{"compound": "RhPd2Al2", "space_group": "Cmmm", "method": "r2SCAN", "V/N [Å^3/atom]": 14.4}
{"compound": "Al2TeSe", "space_group": "R3m", "method": "mBEEF", "remark": "doubtful: it includes the strain energy of another functional's geometry", "E_f [eV per atom]": -0.62}
{"compound": "Rb2PbZnF6", "space_group": "Fm-3m", "method": "PBEsol", "mh* (harmonic average over directions) [mₑ]": 0.848, "shear modulus (VRH average) [GPa]": 19.02, "E_VRH [GPa]": 51.61, "elastic constant C11 [GPa]": 110.5, "elastic constant C12 [GPa]": 34.86}
{"compound": "CaLaIrZn", "space_group": "Amm2", "method": "r2SCAN", "E_f [eV per atom]": -0.54}